Computed values

When FeAuF6 in R-3 is calculated with HSE06, the calculated least direct gap is 3.65 eV and the calculated band gap with spin-orbit coupling is 2.60 eV.

When triclinic K<sub>4</sub>Eu<sub>2</sub>UGe<sub>4</sub>O<sub>16</sub> in P-1 is calculated with HSE06, the calculated least direct gap is 3.61 eV.

When orthorhombic Na<sub>2</sub>ZnAlF<sub>7</sub> in Imma is calculated with r2SCAN, the calculated least direct gap is 5.64 eV.

We ran r2SCAN+U on monoclinic Li<sub>4</sub>CrMoO<sub>6</sub> in C2 and found that its calculated least direct gap is 1.66 eV.

When monoclinic BiAsO<sub>3</sub> in P2<sub>1</sub>/c is calculated with HSE06, the calculated least direct gap is 3.46 eV, the calculated band gap with spin-orbit coupling is 3.01 eV and the calculated least direct gap with spin-orbit coupling is 3.11 eV.

We ran HSE06 on tetragonal tritin tetroxide (Sn<sub>3</sub>O<sub>4</sub>) in P4<sub>2</sub>/mbc and found that its calculated least direct gap is 2.43 eV, its calculated band gap with spin-orbit coupling is 2.34 eV and its calculated least direct gap with spin-orbit coupling is 2.42 eV. In experiments on Sn3O4 (phase not stated), the optical gap is 2.73 eV (microwave-hydrothermal flower-like microspheres).

When monoclinic ErYO<sub>2</sub>(OH)<sub>2</sub> in Pm is calculated with HSE06 (remark: 4f levels left out), the calculated least direct gap is 5.80 eV.

We ran GW (G₀W₀@r2SCAN) on orthorhombic BaAu<sub>2</sub>P<sub>4</sub> in Fddd and found that its calculated least direct gap is 1.17 eV, its quasiparticle weight at valence top is 0.77, its quasiparticle weight at conduction bottom is 0.79, its calculated band gap with spin-orbit coupling is 0.82 eV and its calculated least direct gap with spin-orbit coupling is 1.21 eV.